* InAsTe3 (P21/m, no. 11): r2SCAN+rVV10 MFP below which phonons contribute 50% of κ_lat at 300 K (r²SCAN, BTE) 20.8 nm, four-phonon scattering rate of heat-carrying phonons normalized to their total rate at 300 K (Boltzmann equation, r2SCAN functional) 7.0 %
* Na2VS2F (P-3m1): r2SCAN+rVV10 MFP below which phonons contribute 50% of κ_lat at 300 K (r²SCAN, BTE) 8.1 nm, four-phonon scattering rate of heat-carrying phonons normalized to their total rate at 300 K (Boltzmann equation, r2SCAN functional) 16.9 %, gain in phonon thermal conductivity at 300 K on removing isotope scattering (r2SCAN with a dispersion correction) 0.36 %